First-principles data

r2SCAN meta-GGA predicts that NiAs-type vanadium phosphide has a density of states at the Fermi level of 0.38 per eV per atom.

r2SCAN meta-GGA predicts that BaSrHgSn (F-43m) has a shear modulus (VRH average) of 21.10 GPa, an aggregate Young's modulus Y (VRH) of 51.54 GPa, a c11 of 58.92 GPa, a c12 of 16.72 GPa and a c44 of 21.11 GPa.

r2SCAN meta-GGA predicts that Co8Al (I4/mmm) has a mean Bader charge on cobalt atoms of -0.23 e and a mean Bader charge on aluminum atoms of 1.86 e.

r2SCAN meta-GGA predicts that ZrRhIr2 (P4/mmm) has an ε′(633 nm) of -1.3 and an Im(ε) at 633 nm of 21.